Be₂PdSSe₂ (P4̄m2), temperature: 300; Boltzmann equation in r2SCAN; average lattice thermal conductivity at 300 K (r2SCAN) 19.9 W m⁻¹ K⁻¹; κ_lat along the lowest-conductivity axis (T = 300 K, BTE, r²SCAN) 5.88 W m⁻¹ K⁻¹; ratio of largest to smallest principal lattice thermal conductivity at 300 K from the phonon Boltzmann equation at the r²SCAN level 4.56; mean fractional phonon linewidth at T = 300 K from r²SCAN Boltzmann transport calculations 0.42 %; fractional contribution of intermode tunnelling to κph at T = 300 K from the phonon Boltzmann equation in r2SCAN 0.62 %
CsTaO₃ (cesium metatantalate) (P4mm), temperature: 300; Boltzmann equation in r2SCAN; average lattice thermal conductivity at 300 K (r2SCAN) 4.2 W m⁻¹ K⁻¹; κ_lat along the lowest-conductivity axis (T = 300 K, BTE, r²SCAN) 2.03 W m⁻¹ K⁻¹; ratio of largest to smallest principal lattice thermal conductivity at 300 K from the phonon Boltzmann equation at the r²SCAN level 2.58; mean fractional phonon linewidth at T = 300 K from r²SCAN Boltzmann transport calculations 2.80 %; fractional contribution of intermode tunnelling to κph at T = 300 K from the phonon Boltzmann equation in r2SCAN 4.51 %
MgSiF₆ (magnesium fluosilicate) (R3̄), temperature: 300; Boltzmann equation in r2SCAN; average lattice thermal conductivity at 300 K (r2SCAN) 7.6 W m⁻¹ K⁻¹; κ_lat along the lowest-conductivity axis (T = 300 K, BTE, r²SCAN) 6.66 W m⁻¹ K⁻¹; ratio of largest to smallest principal lattice thermal conductivity at 300 K from the phonon Boltzmann equation at the r²SCAN level 1.42; mean fractional phonon linewidth at T = 300 K from r²SCAN Boltzmann transport calculations 1.46 %; fractional contribution of intermode tunnelling to κph at T = 300 K from the phonon Boltzmann equation in r2SCAN 3.35 %
CeHf₇O₁₆ (P1), temperature: 300; Boltzmann equation in r2SCAN; average lattice thermal conductivity at 300 K (r2SCAN) 5.8 W m⁻¹ K⁻¹; κ_lat along the lowest-conductivity axis (T = 300 K, BTE, r²SCAN) 5.05 W m⁻¹ K⁻¹; ratio of largest to smallest principal lattice thermal conductivity at 300 K from the phonon Boltzmann equation at the r²SCAN level 1.25; mean fractional phonon linewidth at T = 300 K from r²SCAN Boltzmann transport calculations 1.87 %; fractional contribution of intermode tunnelling to κph at T = 300 K from the phonon Boltzmann equation in r2SCAN 10.58 %